Computed values

crystal & functional & remark & result \\
\hline
F-43m BeTe(110) on I-42d CdSiAs2(110) & r2SCAN+rVV10 with HSE06 band edges & not checked against measurements & valence offset (film less substrate) -0.15 eV; conduction offset (film less substrate) 0.78 eV \\
I-42d AgInS2(103) on I-42d AgAlSe2(103), fit 4 & r2SCAN+rVV10 with HSE06 band edges & not checked against measurements & valence offset (film less substrate) -0.06 eV; conduction offset (film less substrate) -0.92 eV \\
zirconia(111) (Fm$\bar{3}$m) covered by lanthanum fluoride selenide (0001) (P6$_3$/mmc) & r2SCAN+rVV10 with HSE06 band edges & - & valence offset (film less substrate) 2.90 eV; conduction offset (film less substrate) 0.36 eV \\
Ca$_3$PN(110) (Pm$\bar{3}$m) covered by zinc sulfide (110) (F$\bar{4}$3m) & r2SCAN+rVV10 with HSE06 band edges & - & valence offset (film less substrate) -1.53 eV; conduction offset (film less substrate) 0.26 eV \\
tungsten diselenide (0001) (P6$_3$/mmc) covered by MgB$_9$N(0001) (R$\bar{3}$m) & r2SCAN+rVV10 with HSE06 band edges & - & valence offset (film less substrate) -0.404 eV; conduction offset (film less substrate) 0.534 eV \\
I-42d AgInTe2(110) on Fd-3m C(100) & r2SCAN+rVV10 with HSE06 band edges & - & valence offset (film less substrate) 0.56 eV; conduction offset (film less substrate) -3.95 eV \\
silicon(111) (Fd$\bar{3}$m) covered by CaMg$_2$Sb$_2$(0001) (P$\bar{3}$m1), lattice match 2 & r2SCAN+rVV10 with HSE06 band edges & - & valence offset (film less substrate) 0.456 eV; conduction offset (film less substrate) 0.514 eV \\
MgB$_9$N(0001) (R$\bar{3}$m) covered by strontium metaantimonate (11$\bar{2}$0) (P$\bar{3}$1m), lattice match 2 & r2SCAN+rVV10 with HSE06 band edges & - & valence offset (film less substrate) -4.00 eV; conduction offset (film less substrate) -1.49 eV \\
germanium dioxide (10$\bar{1}$0) (P3$_1$21) covered by gallium phosphide (110) (F$\bar{4}$3m) & r2SCAN+rVV10 with HSE06 band edges & - & valence offset (film less substrate) 2.82 eV; conduction offset (film less substrate) -0.40 eV \\
copper gallium sulfide (110) (I$\bar{4}$2d) covered by zinc sulfide (110) (F$\bar{4}$3m) & r2SCAN+rVV10 with HSE06 band edges & - & valence offset (film less substrate) -0.91 eV \\
KNdTe$_2$(10$\bar{1}$1) (R$\bar{3}$m) covered by germanium telluride (11$\bar{2}$0) (R3m) & r2SCAN+rVV10 with HSE06 band edges & 4f levels left out & valence offset (film less substrate) 0.73 eV \\
Cu$_2$CdSiTe$_4$(001) (I$\bar{4}$2m) covered by thallium bromide (100) (Pm$\bar{3}$m) & r2SCAN+rVV10 with HSE06 band edges & - & valence offset (film less substrate) -0.35 eV \\
sodium telluride (110) (Fm$\bar{3}$m) covered by strontium fluoride (110) (Fm$\bar{3}$m) & r2SCAN+rVV10 with HSE06 band edges & - & valence offset (film less substrate) -4.99 eV; conduction offset (film less substrate) 1.36 eV \\
R-3c ScBO3(10-11) on Cmcm CsCuO(100) & r2SCAN+rVV10 with HSE06 band edges & - & valence offset (film less substrate) -4.08 eV; conduction offset (film less substrate) 0.05 eV \\
Sr$_3$Ti$_2$O$_7$(001) (I4/mmm) covered by strontium selenide (100) (Fm$\bar{3}$m) & r2SCAN+rVV10 with HSE06 band edges & - & valence offset (film less substrate) 0.48 eV; conduction offset (film less substrate) -0.03 eV \\
tin dioxide (100) (P4$_2$/mnm) covered by yttrium scandate (001) (Pnma) & r2SCAN+rVV10 with HSE06 band edges & - & valence offset (film less substrate) -0.170 eV; conduction offset (film less substrate) 3.28 eV \\